Calculated properties

## Zr4Ir (I4/m), (2 3 1)-oriented surface
r2SCAN results
electron work function: 3.61 eV

## PdIn6Sn2 (Amm2), (0 1 0)-oriented surface
r2SCAN+rVV10 results
electron work function: 4.19 eV